Computed values

Within r2SCAN meta-GGA, ZnSiP (space group C2/m) is found to have an energy above hull of 91 meV/atom, a cohesive energy of 3.35 eV/atom and a density of 3.63 g/cm³.